Computed values

According to PBEsol+DMFT at 600 K with no U on the anions, Li2MnO2 (Immm) (double counting: following, kelvin: 600) has a magnetic ions' share of the states at the poorer edge of the gap by DMFT, taken as 0 if there is no gap or a wide band sets it of 0.0 %. According to r2SCAN, HfTiN2 (Pmmn) has a density of 9.92 g/cm³, an energy above competing phases of 35 meV/atom, a cohesive energy of 7.05 eV/atom and a states at Fermi level of 0.35 per eV per atom. At the r2SCAN level, AcPt2Si (Cmcm) shows a density of 12.69 g/cm³, an energy above competing phases of -43 meV/atom, a cohesive energy of 6.09 eV/atom and a states at Fermi level of 0.47 per eV per atom. At the PET-MAD-S 1.6 (machine-learned potential) level, cubic ScN ([110] axis strained uniaxially by +1.6%) shows an energy relative to the unstrained cell of 3.337 meV/atom and a uniaxial stress, positive in tension of 5.986 GPa. According to r2SCAN, Bi2CoTcO6 (R3) has a net moment of 0.00 μB/atom. Experiment gives Al5C3N (P63mc) a density of 3.039 g/cm³ (X-ray density, X-ray diffraction). According to r2SCAN, Al5C3N (P6_3mc) has a density of 3.02 g/cm³, an energy above competing phases of 54 meV/atom and a cohesive energy of 5.55 eV/atom. At the r²SCAN+rVV10 level, Pt2B (P-3m1) shows a volume of 13.0 Å³/atom. At the DD-RSH-CAM with spin-orbit coupling level, NaCaIBr2 (P-1) shows a calculated excess of the least direct gap over the band gap by DD-RSH-CAM of 0.00 eV. According to HSE06, CaMn2P2 (P-3m1) has a calculated band gap of 0.78 eV. At the PBEsol level, chalcopyrite AgGaTe2 shows a shear modulus (Hill average) of 18.12 GPa, a Young's modulus (Hill average) of 48.41 GPa, an elastic constant C11 of 65.70 GPa, an elastic constant C12 of 41.67 GPa, an elastic constant C13 of 41.48 GPa and an elastic constant C33 of 61.97 GPa. According to r²SCAN, of the electrons alone, at long wavelengths, Bi2HfWO8 (C2) has a refractive index of 1.880 and a birefringence of 0.147. According to HSE06@PBE, the (010) surface of GaAlN2 (Pmc21) (16.5 Å film) has a calculated smallest direct gap of 3.550 eV.